## omega-phase Nb
GGA-PBEsol results
cell volume V (3 atoms): 53.44 Å³

## KCmMo2O8 (space group No. 82)
r2SCAN meta-GGA results
cell volume V: 340.8 Å³
number of atoms in the cell: 24
volume per atom: 14.20 Å³

## C2 Si1 W1 (space group No. 122)
PET-OMAD-S (machine-learned potential) results
cell volume V (16 atoms): 185.1 Å³

## As1 Ba8 Bi3 Se2 (space group No. 1)
r2SCAN meta-GGA results
cell volume V (14 atoms): 554.7 Å³

## Be2 S1 Se1 (space group No. 122)
HSE06+D3 results
cell volume V: 240.3 Å³
number of formula units Z: 4

## Al4 As1 P3 (space group No. 215)
PET-OMAD-S (machine-learned potential) results
cell volume V: 168.3 Å³
number of atoms in the cell: 8

## O3 Sn2 Zn1 (space group No. 59)
DFT-LDA results
cell volume V (12 atoms): 200.6 Å³
volume per atom: 16.72 Å³

## PbAl2ZrO6 (space group Imm2)
SevenNet-0 (machine-learned potential) results
cell volume V (Z = 2): 216.0 Å³

## Ca2Pd3Ge4Si (space group P-4m2)
r2SCAN meta-GGA results
cell volume V: 185.2 Å³
number of formula units Z: 1

## Ge1 Si1 (space group No. 15)
GGA-PBEsol results
cell volume V (16 atoms): 308.6 Å³

## ZrN (space group P63/mmc)
GGA-PBE results
cell volume V (Z = 2): 51.11 Å³
volume per atom: 12.78 Å³

## Au2 Bi1 In1 (space group No. 51)
r2SCAN meta-GGA results
cell volume V (8 atoms): 194.4 Å³
volume per atom: 24.31 Å³

## Ba1 Bi2 Li4 (space group No. 166)
GGA-PBEsol results
cell volume V (hexagonal axes): 535.9 Å³
number of atoms in the cell: 21

## Al1 O2 Pt3 (space group No. 164)
r2SCAN meta-GGA results
cell volume V (12 atoms): 146.0 Å³

## MgTi2C (space group R3m)
r²SCAN+SOC results
cell volume V (hexagonal axes, 12 atoms): 185.6 Å³

## Be1 Cd3 S2 Se2 (space group No. 160)
r2SCAN meta-GGA results
cell volume V (hexagonal axes, Z = 3): 578.8 Å³
volume per atom: 24.12 Å³

## Mn7 Ru1 (space group No. 139)
SevenNet-0 (machine-learned potential) results
cell volume V: 178.0 Å³
number of atoms in the cell: 16

## As1 B2 N1 (space group No. 122)
WC results
cell volume V: 148.2 Å³
number of atoms in the cell: 16

## LiAlS2 (space group I-42d)
r²SCANh results
cell volume V (32 atoms): 644.2 Å³

## C4 N4 Ni1 Zn1 (space group No. 119)
GGA-PBE results
cell volume V (20 atoms): 471.6 Å³

## Cs2 F5 Mo1 O1 (space group No. 107)
HSE06 hybrid DFT results
cell volume V: 401.5 Å³
number of formula units Z: 2

## In1 La1 O1 Se2 (space group No. 129)
r2SCAN meta-GGA results
cell volume V (10 atoms): 230.4 Å³

## Br2 Ca2 Co1 O2 (space group No. 139)
r²SCAN+U+rVV10 results
cell volume V (Z = 2): 254.5 Å³
volume per atom: 18.18 Å³

## Cu3GeTe4 (space group I-42m)
PET-OMat-S (machine-learned potential) results
cell volume V (16 atoms): 429.3 Å³
volume per atom: 26.83 Å³